DFT results

r2SCAN with HSE06 band edges gives a C_N center in Ca2GeSiN4 in I-4, no. 82 (assuming phase equilibrium with the bulk decomposition products) an energy of defect formation with the Fermi level at the gap centre of 3.28 eV. r2SCAN with HSE06 band edges gives Se vacancy in stannite Cu2ZnGeSe4 in I-42m (in the growth that favours it most) (remark: further charges may be stable) an energy of defect formation with the Fermi level at the gap centre of 1.71 eV. r2SCAN with HSE06 band edges predicts that a Va_P center in Zn2Sn2AsP3 in C2, no. 5 (growth environment most conducive to this defect, lattice site 4c (0.25, 0.26, 0.77)) (remark: further charges may be stable) has an energy of defect formation with the Fermi level at the gap centre of 1.35 eV. r2SCAN with HSE06 band edges predicts that a Va_O center in epsilon-bismuth oxide (growth environment most conducive to this defect, lattice site 4c (0.25, 0.25, 0.49)) (remark: further charges may be stable) has an energy of defect formation with the Fermi level at the gap centre of -0.19 eV. r2SCAN with HSE06 band edges predicts that N on S's site in CaHfS3 in Pnma (site 4c at 0.47 0.25 0.62, in the growth that favours it most) has an energy of defect formation with the Fermi level at the gap centre of 1.50 eV. r2SCAN with HSE06 band edges gives a Se_i center in beta-gallium(III) selenide (under the most favorable growth conditions for the defect) (remark: further charges may be stable) an energy of defect formation with the Fermi level at the gap centre of 1.78 eV. r2SCAN with HSE06 band edges predicts that a Ti_Al center in aluminum nitride in Fm-3m, no. 225 (under the most favorable growth conditions for the defect) has an energy of defect formation with the Fermi level at the gap centre of 1.81 eV. r2SCAN with HSE06 band edges predicts that an Al_Zn center in zinc indium gallium oxide Zn3InGaO6 in R3m, no. 160 (3a (0, 0, 0.12), allowed μ_i giving the lowest defect ΔH_f) (remark: further charges may be stable) has an energy of defect formation with the Fermi level at the gap centre of -1.06 eV. r2SCAN with HSE06 band edges predicts that Cl on O's site in Ba10Bi7Sb3O30 in P-1 (site 2i at 0.37 0.57 0.12, in the growth that favours it most) (remark: further charges may be stable) has an energy of defect formation with the Fermi level at the gap centre of 2.88 eV. r2SCAN with HSE06 band edges predicts that an O_i center in monoclinic lanthanum vanadate (under the most favorable growth conditions for the defect) has an energy of defect formation with the Fermi level at the gap centre of 2.26 eV. r2SCAN with HSE06 band edges predicts that a Va_O center in calcium platinum oxide Ca2Pt3O8 in R-3m, no. 166 (equilibrated with the material's decomposition phases, lattice site 6c (0, 0, 0.1)) (remark: further charges may be stable) has an energy of defect formation with the Fermi level at the gap centre of 1.55 eV. r2SCAN with HSE06 band edges gives a Sn_As center in calcium gallium arsenide CaGa2As2 in P63/mmc, no. 194 (under the most favorable growth conditions for the defect) an energy of defect formation with the Fermi level at the gap centre of 0.33 eV.